NdRhIn2 (Cmcm) / r²SCAN, quasi-harmonic to first order, at constant pressure, with the electrons' part, if any / heat capacity at constant pressure at 300 K by r2SCAN: 101.2 J/(mol K)
Y2Ir3Al (R-3m) / r²SCAN, quasi-harmonic to first order, at constant pressure, with the electrons' part, if any / heat capacity at constant pressure at 300 K by r2SCAN: 146.4 J/(mol K)
ScGaS3 (P6_1) / r²SCAN, quasi-harmonic to first order, at constant pressure, with the electrons' part, if any / heat capacity at constant pressure at 300 K by r2SCAN: 111.5 J/(mol K)
dihafnium selenide (Hf2Se) (P6_3/mmc) / r²SCAN, quasi-harmonic to first order, at constant pressure, with the electrons' part, if any / heat capacity at constant pressure at 300 K by r2SCAN: 73.2 J/(mol K)
PtGeS (Pca2_1) / r²SCAN, quasi-harmonic to first order, at constant pressure, with the electrons' part, if any / heat capacity at constant pressure at 300 K by r2SCAN: 68.1 J/(mol K)
HfTi2S6 (P-31m) / r²SCAN+rVV10, quasi-harmonic to first order, at constant pressure, with the electrons' part, if any / heat capacity at constant pressure at 300 K by r2SCAN: 203.4 J/(mol K)
Zr5Sn3N (P6_3/mcm) / r²SCAN, quasi-harmonic to first order, at constant pressure, with the electrons' part, if any / heat capacity at constant pressure at 300 K by r2SCAN: 215.1 J/(mol K)
Al6MoO12 (R-3) / r²SCAN, quasi-harmonic to first order, at constant pressure, with the electrons' part, if any / heat capacity at constant pressure at 300 K by r2SCAN: 329 J/(mol K)
MgTi4N5 (Immm) / r²SCAN, quasi-harmonic to first order, at constant pressure, with the electrons' part, if any / heat capacity at constant pressure at 300 K by r2SCAN: 188 J/(mol K)
Ca2AlO4 (I4/mmm) / r²SCAN, quasi-harmonic to first order, at constant pressure, with the electrons' part, if any / heat capacity at constant pressure at 300 K by r2SCAN: 145.6 J/(mol K)
Na2Ca3Al2F14 (I213) / r²SCAN+rVV10, quasi-harmonic to first order, at constant pressure, with the electrons' part, if any / heat capacity at constant pressure at 300 K by r2SCAN: 441 J/(mol K)
TbReCo (Imma) / r²SCAN, quasi-harmonic to first order, at constant pressure, with the electrons' part, if any / heat capacity at constant pressure at 300 K by r2SCAN: 74.4 J/(mol K)
KTa3O8 (P2_1/c) / r²SCAN, quasi-harmonic to first order, at constant pressure, with the electrons' part, if any / heat capacity at constant pressure at 300 K by r2SCAN: 229 J/(mol K)
TmCoC2 (Amm2) / r²SCAN, quasi-harmonic to first order, at constant pressure, with the electrons' part, if any / heat capacity at constant pressure at 300 K by r2SCAN: 75.2 J/(mol K)
high-temperature La2WO6 / r²SCAN, quasi-harmonic to first order, at constant pressure, with the electrons' part, if any / heat capacity at constant pressure at 300 K by r2SCAN: 179.1 J/(mol K)
Gd3ScO6 (Cmc2_1) / r²SCAN, quasi-harmonic to first order, at constant pressure, with the electrons' part, if any / heat capacity at constant pressure at 300 K by r2SCAN: 206 J/(mol K)